First-principles data

Compound  Space group  Case  Theory  Remark  Result
half-Heusler MgPdSb  F-43m  (110) surface, 6.6 Å film  r2SCAN  -  N(E) within ~0.2 eV of E_F 0.659 states/eV per atom
Au6SiSn2Sr3  No. 164  119Sn Mössbauer effect  r2SCAN  -  δ(Sn) relative to CaSnO3 or SnO2 2.26 mm/s; quadrupole splitting (QS) at the Sn site 0.93 mm/s; V_zz(Sn) -11.2 ×10²¹ V/m²; Sn-site field-gradient asymmetry parameter 0.00
CsDyZnSe3  Cmcm  -  r²SCAN+rVV10  -  electron effective mass m* 0.59 m0
Pt2S2SeSn2Te5  No. 8  -  HSE06  -  N(E) within ~0.4 eV of E_F 0.186 states/eV per atom
Co4Ni4Cu  I4/mmm  -  r2SCAN  -  volumetric mass density 9.17 g/cm^3; energy above the lowest-energy combination of other phases 68 meV atom⁻¹; cohesive energy E_c 4.55 eV per atom; DOS at the Fermi level 0.87 per eV per atom
C24H34O14  No. 2  -  r²SCAN+rVV10  -  C 2p orbital occupancy per atom 2.6; DOS-weighted average of E − E_VBM over occupied C 2p states -4.97 eV; H 1s orbital occupancy per atom 0.6; DOS-weighted average of E − E_VBM over occupied H 1s states -5.68 eV; O 2p orbital occupancy per atom 4.7; DOS-weighted average of E − E_VBM over occupied O 2p states -4.41 eV
C12H13CdCl2N5  P-1  -  r²SCAN+rVV10  -  mean Bader effective charge Q_B of Cd 1.22 e; mean Bader effective charge Q_B of C 0.28 e; mean Bader effective charge Q_B of N -0.84 e; mean Bader effective charge Q_B of H 0.08 e; mean Bader effective charge Q_B of Cl -0.68 e
Ca3O15Ta5  No. 127  -  r2SCAN  -  ΔH_f -3.17 eV per atom
Cu2Pt3  No. 164  -  LAK  -  ΔH_f 0.03 eV per atom
HfTi3O8  Ia-3  -  HSE06  without LO-TO splitting  highest optical phonon frequency at Γ 783 cm^-1
AuBr6Ce  No. 12  -  r²SCAN+rVV10  -  Ce spin moment magnitude (with SOC) 0.17 μB; Au spin moment magnitude (with SOC) 0.30 μB
AlGaP2  No. 166  biaxial ε_∥ = +1%, (0001) plane  LDA  -  atomic volume 20.5 A^3/atom
MgTi2  No. 139  -  PBEsol+DMFT  -  maximum long-time d-shell magnetic moment in the paramagnetic phase 0.122 μB; largest instantaneous d-electron local moment 1.704 μB; quasiparticle mass enhancement 1.201
UHSBr  R3m  -  r²SCAN+rVV10  -  vertical distance between the top and bottom atoms of a layer 3.59 Å; lattice strain on going from bulk to free-standing monolayer 0.0 %; repeat distance per layer in the bulk 6.65 Å; shortest interlayer contact 3.78 Å
X1-La2SiO5(100)/orthorhombic GeSe(100)  -  -  r²SCAN+rVV10  -  work of separation W_sep 0.675 J/m2; smallest cross-interface atomic separation 1.91 Å; interfacial dipole -1.69 eV
ditantalum carbide  No. 62  -  r2SCAN  -  ⟨ε_2^inter⟩ (800–2500 nm) 34
Cs2SeI4  I4/mmm  -1.2% biaxial strain in the (001) plane  CHGNet 0.3.0+D3(BJ) (machine-learned potential)  -  minimum optical phonon frequency ω_min at the Γ point (imaginary modes negative) -30.46 cm^-1
Al4MgO7  No. 15  neutral missing Mg atom, 48-atom cell, chemical potentials of the pure elements  TM  doubtful: it includes the strain energy of another functional's geometry  energy of formation 9.92 eV
AlNb2Ni3  No. 194  -  r2SCAN  -  bulk modulus B 197 GPa
Ge2NpPd2  No. 139  (100) slab, 8.2 Å thick  r2SCAN  -  spin polarisation near the Fermi level 17.68 %; maximum spin magnetic moment on a single atom 4.054 μB
Hf2Cu3Au  P4mm  -  r2SCAN  -  unscreened Drude plasma frequency ħω_p 3.30 eV; lowest principal unscreened plasma frequency 2.58 eV; lowest plasmon frequency 11.87 eV; percentage of solar radiation absorbed by an opaque slab 48 %; light transmittance τ_v of a 10 nm layer 21 %; width of the hyperbolic frequency range 0.00 eV
InRh2Zn  No. 123  -  r2SCAN  -  energy below which phonons contribute half of the electrical resistivity at 77 K 14 meV
AlCuHg2Se4  No. 82  -  r²SCAN+rVV10  -  single-crystal elastic constant C11 80.1 GPa; single-crystal elastic constant C12 55.5 GPa; single-crystal elastic constant C13 54.5 GPa; single-crystal elastic constant C33 75.3 GPa; single-crystal elastic constant C44 28.3 GPa; single-crystal elastic constant C66 28.8 GPa
Ca2O8V3  No. 12  u: 9.0, double counting: following, bands: r2scan, kelvin: 600, wavelength: 633  r²SCAN+DMFT at 600 K with U = 9 eV and no U on the anions  -  reflectance at a wavelength of 633 nm from dynamical mean-field theory 13 %; optical absorption coefficient α at λ = 633 nm (DMFT) 2.1 per μm; optical absorption edge of the insulator at α = 5 μm⁻¹ from dynamical mean-field theory 3.3 eV; fraction of incident solar energy absorbed by the 200 nm insulating layer in DMFT 38 %
Rh3SbTe5  No. 62  -  r²SCAN+rVV10  -  volumetric mass density 8.41 g/cm^3; energy above the lowest-energy combination of other phases 8 meV atom⁻¹; cohesive energy E_c 4.14 eV per atom; DOS at the Fermi level 0.15 per eV per atom
kesterite Ag2GeS4Zn  No. 82  -  a fit to the RPA's screening (on r²SCAN's bands)  -  inverse screening length μ 1.27 Å⁻¹
WO2(SeO3)  Cc  -  r2SCAN  -  energy above hull (E_hull) 45 meV atom⁻¹; cohesive energy E_c 5.11 eV per atom; volumetric mass density 5.83 g/cm^3; ΔE_f with SOC -1.569 eV per atom
AlGa3Se4  No. 156  -  r²SCAN with the gap of HSE06, with independent particles  -  imaginary refractive index k of the film at 248 nm 1.71; film RI at 248 nm 3.55
lithium platinate  No. 12  negative charge carriers (e⁻)  r²SCAN + spin-orbit coupling  -  maximum S²σ/τ at 300 K 8.8 ×10¹⁰ W/(m K² s); maximum S²σ/τ at 600 K 24 ×10¹⁰ W/(m K² s); maximum S²σ/τ at 900 K 35 ×10¹⁰ W/(m K² s)
Mg4SeTe3  No. 115  -  r²SCAN+rVV10 with the gap of HSE06, with independent particles  -  largest principal refractive index in the long-wavelength limit 2.24; WDD single-effective-oscillator energy E_o 6.0 eV
Ba2ZnO3  P-3m1  -  rigid-ion Morse (force field)  doubtful: it relaxed to a cell whose proportions differ from the given one's by over 8%  minimum optical phonon frequency ω_min at the Γ point (imaginary modes negative) -103.3 cm^-1
FeNb2Si2  No. 12  -  r2SCAN  -  Nb 4d partial density of states at the Fermi level per eV per Nb atom 0.68; Fe 3d partial density of states at the Fermi level per eV per Fe atom 0.87; Si 3p partial density of states at the Fermi level per eV per Si atom 0.072